Formula; Space group; Functional; Result
hexagonal potassium lead arsenide KPbAs; P6₃mc, #186; r²SCAN+rVV10; average volume per atom 32.5 Å^3/atom
orthorhombic La-Sc-Zn compound La₂ScZn; Imm2, #44; r2SCAN meta-GGA; "number of electrons in occupied 5d states per La atom 2.6; EF-referenced center of mass of the occupied La 5d partial DOS -1.13 eV; number of electrons in occupied 4f states per La atom 0.1; EF-referenced center of mass of the occupied La 4f partial DOS -0.68 eV; number of electrons in occupied 3d states per Sc atom 1.7; EF-referenced center of mass of the occupied Sc 3d partial DOS -0.86 eV"